Crystal; Symmetry; Case; Theory; Lowest q = 0 optical phonon frequency ν_opt (minus sign if imaginary) [cm⁻¹]
NbTiSb; P4/nmm; -; PET-MAD-S 1.6 (machine-learned potential); 56.25
tetracobalt nitride (Co4N); Pm-3m; -1% uniaxial strain along [111]; r2SCAN meta-GGA; 130.6
krypton (Kr); Pm-3n; at 3 GPa; optPBE-vdW; 35.07
Zr2Pd2AlSb; I-42d; -; PET-OMat-S (machine-learned potential); 106.5